Calculated properties

Task: estimate the PBEsol result for Ru₃Ti₅ (space group P4/mmm) (remark: without LO-TO splitting).
Answer: top zone-centre optical mode 341 cm⁻¹

Q: What does PBEsol give for GeSiTa₂Ti₂ (space group P4mm) (remark: without LO-TO splitting)?
A: The top zone-centre optical mode is 419 cm⁻¹.